We ran r²SCAN with spin–orbit coupling on mobile holes (h⁺) in Ca1 Pd1 Te1 (P6₃/mmc) (remark: The undoped crystal's own electrons and holes change the coefficient by 10 μV/K or more up to 10¹⁸ per cm³ at 300 K, up to 10¹⁹ at 600 K and up to 10²⁰ at 900 K, and the second set's often at heavier doping and lower temperature too. Those values hang on the gap, and on giving electrons and holes the same relaxation time. r2SCAN usually makes a gap too narrow. HSE06 gives these bands a gap of 0.14 eV) and found that its Seebeck coefficient at 300 K (doping 1e+18 per cm³) is 61 μV/K, its Seebeck coefficient at 300 K (doping 1e+19 per cm³) is 144 μV/K and its Seebeck coefficient at 300 K (doping 1e+20 per cm³) is 51 μV/K.

We ran HSE06 with spin–orbit coupling on electrons in BaSi7P10 (P1) and found that its Seebeck coefficient at 300 K (doping 1e+18 per cm³) is -411 μV/K, its Seebeck coefficient at 300 K (doping 1e+19 per cm³) is -226 μV/K, its Seebeck coefficient at 300 K (doping 1e+20 per cm³) is -108 μV/K and its Seebeck coefficient at 300 K (doping 1e+21 per cm³) is -34 μV/K.

When mobile holes (h⁺) in olivine LiMgPO₄ is calculated with r²SCAN with spin–orbit coupling, the Seebeck coefficient at 300 K (doping 1e+18 per cm³) is 649 μV/K, the Seebeck coefficient at 300 K (doping 1e+19 per cm³) is 451 μV/K, the Seebeck coefficient at 300 K (doping 1e+20 per cm³) is 259 μV/K and the Seebeck coefficient at 300 K (doping 1e+21 per cm³) is 109 μV/K.

When mobile holes (h⁺) in S8 Sn3 Te1 (R3̄m) is calculated with r²SCAN with spin–orbit coupling (remark: The undoped crystal's own electrons and holes change the coefficient by 10 μV/K or more up to 10¹⁹ per cm³ at 600 K and up to 10¹⁹ at 900 K, and the second set's often at heavier doping and lower temperature too. Those values, of which some even have their sign reversed, hang on the gap, and on giving electrons and holes the same relaxation time. r2SCAN usually makes a gap too narrow. HSE06 gives these bands a gap of 0.96 eV), the Seebeck coefficient at 300 K (doping 1e+18 per cm³) is 642 μV/K, the Seebeck coefficient at 300 K (doping 1e+19 per cm³) is 444 μV/K, the Seebeck coefficient at 300 K (doping 1e+20 per cm³) is 247 μV/K and the Seebeck coefficient at 300 K (doping 1e+21 per cm³) is 68 μV/K.

When holes in marcasite-type RuTe2 (Pnnm) is calculated with r²SCAN with spin–orbit coupling (remark: The undoped crystal's own electrons and holes change the coefficient by 10 μV/K or more up to 10¹⁸ per cm³ at 600 K and up to 10¹⁹ at 900 K, and the second set's often at heavier doping and lower temperature too. Those values hang on the gap, and on giving electrons and holes the same relaxation time. r2SCAN usually makes a gap too narrow. HSE06 gives these bands a gap of 0.97 eV), the Seebeck coefficient at 300 K (doping 1e+18 per cm³) is 437 μV/K, the Seebeck coefficient at 300 K (doping 1e+19 per cm³) is 245 μV/K, the Seebeck coefficient at 300 K (doping 1e+20 per cm³) is 90 μV/K and the Seebeck coefficient at 300 K (doping 1e+21 per cm³) is 35 μV/K.

We ran HSE06 with spin–orbit coupling on n-type carriers in Ba1 Mg2 O7 Si2 (C2/c) and found that its Seebeck coefficient at 300 K (doping 1e+18 per cm³) is -384 μV/K, its Seebeck coefficient at 300 K (doping 1e+19 per cm³) is -195 μV/K and its Seebeck coefficient at 300 K (doping 1e+20 per cm³) is -60 μV/K.

When n-type carriers in CdC₁₀N₂H₈I₂ (Cmmm) is calculated with HSE06 with spin–orbit coupling, the Seebeck coefficient at 300 K (doping 1e+18 per cm³) is -655 μV/K, the Seebeck coefficient at 300 K (doping 1e+19 per cm³) is -457 μV/K, the Seebeck coefficient at 300 K (doping 1e+20 per cm³) is -262 μV/K and the Seebeck coefficient at 300 K (doping 1e+21 per cm³) is -83 μV/K.

We ran HSE06 with spin–orbit coupling on n-type carriers in Mg1 Te3 Zn2 (Cc) and found that its Seebeck coefficient at 300 K (doping 1e+18 per cm³) is -248 μV/K, its Seebeck coefficient at 300 K (doping 1e+19 per cm³) is -90 μV/K and its Seebeck coefficient at 300 K (doping 1e+20 per cm³) is -41 μV/K.

When electrons in AgAu3S2 (R-3m) is calculated with r²SCAN with spin–orbit coupling, the Seebeck coefficient at 300 K (doping 1e+18 per cm³) is -385 μV/K, the Seebeck coefficient at 300 K (doping 1e+19 per cm³) is -211 μV/K, the Seebeck coefficient at 300 K (doping 1e+20 per cm³) is -95 μV/K and the Seebeck coefficient at 300 K (doping 1e+21 per cm³) is -57 μV/K.

When electrons in In2Te3 (Imm2) is calculated with HSE06 with spin–orbit coupling, the Seebeck coefficient at 300 K (doping 1e+18 per cm³) is -225 μV/K, the Seebeck coefficient at 300 K (doping 1e+19 per cm³) is -82 μV/K and the Seebeck coefficient at 300 K (doping 1e+20 per cm³) is -88 μV/K.

When mobile holes (h⁺) in sulphotsumoite (Bi₃Te₂S) is calculated with r²SCAN with spin–orbit coupling (remark: The undoped crystal's own electrons and holes change the coefficient by 10 μV/K or more up to 10¹⁹ per cm³ at 300 K, up to 10²⁰ at 600 K and up to 10²⁰ at 900 K, and the second set's often at heavier doping and lower temperature too. Those values hang on the gap, and on giving electrons and holes the same relaxation time. r2SCAN usually makes a gap too narrow. HSE06 gives these bands a gap of 0.04 eV), the Seebeck coefficient at 300 K (doping 1e+18 per cm³) is 87 μV/K, the Seebeck coefficient at 300 K (doping 1e+19 per cm³) is 110 μV/K, the Seebeck coefficient at 300 K (doping 1e+20 per cm³) is 114 μV/K and the Seebeck coefficient at 300 K (doping 1e+21 per cm³) is 11 μV/K.

We ran r²SCAN with spin–orbit coupling on n-type carriers in Ca1 F5 In1 (C2/c) and found that its Seebeck coefficient at 300 K (doping 1e+18 per cm³) is -437 μV/K, its Seebeck coefficient at 300 K (doping 1e+19 per cm³) is -244 μV/K, its Seebeck coefficient at 300 K (doping 1e+20 per cm³) is -86 μV/K and its Seebeck coefficient at 300 K (doping 1e+21 per cm³) is -22 μV/K.